Computed values

Ag1 Al1 Ge1 Te4 (I4̄, tetragonal)
functional: r2SCAN+rVV10
one-dimensional rms displacement of Ag atoms at 298 K: 0.150 Å
one-dimensional rms displacement of Al atoms at 298 K: 0.124 Å
one-dimensional rms displacement of Ge atoms at 298 K: 0.112 Å
one-dimensional rms displacement of Te atoms at 298 K: 0.120 Å

P4/ncc Sr3SiO5(101) on Cmc21 Ag2GeS3(100)
functional: r2SCAN+rVV10
work of separation: 0.70 J m⁻²
shortest interatomic distance across the interface: 2.16 Å
interfacial dipole: -1.04 eV

Cr4Si4O13 (P-1)
functional: r2SCAN+U
ΔH_f: -2.62 eV atom⁻¹

Au2 Te4 Tl2 U1 (C2/m, monoclinic)
functional: r2SCAN+rVV10
occupation n_6s per Tl atom: 1.9
mean energy of the filled thallium 6s states measured from the valence band edge: -5.35 eV
occupation n_6p per Tl atom: 1.1
occupation n_5d per Au atom: 9.7
mean energy of the filled gold 5d states measured from the valence band edge: -4.27 eV
occupation n_6d per U atom: 2.5